First-principles data

| Compound | Space group | Theory | Result |
|---|---|---|---|
| ZnCd3S2Se2 | #160 | HSE06 | unit cell volume (hexagonal axes, 24 atoms) 494.3 Å³; volume per atom 20.60 Å³ |
| YPd2SiP | #107 | SevenNet-l3i5 (machine-learned potential) | unit cell volume (Z = 2) 170.0 Å³; volume per atom 17.00 Å³ |
| Ra4Sn4O11 | Amm2 | r²SCAN | unit-cell volume (38 atoms) 606.9 Å³; volume per atom 15.97 Å³ |
| CsTl2InCl6 | R3 | LDA | unit cell volume (hexagonal axes, Z = 3) 956.1 Å³ |
| Sr2ZnN2 | I4/mmm | r²SCAN+rVV10 | unit cell volume (10 atoms) 187.3 Å³; volume per atom 18.73 Å³ |
| Pb2CdSeSTe | #8 | MACE-MPA-0 (machine-learned potential) | volume of the conventional unit cell (Z = 4) 687.8 Å³ |
| PbMg3SeTe3 | #25 | r²SCAN+rVV10 | cell volume V 276.6 Å³; number of formula units Z 1 |
| BaAlCu2 | #160 | PBEsol | volume of the conventional unit cell (hexagonal axes, 12 atoms) 269.6 Å³ |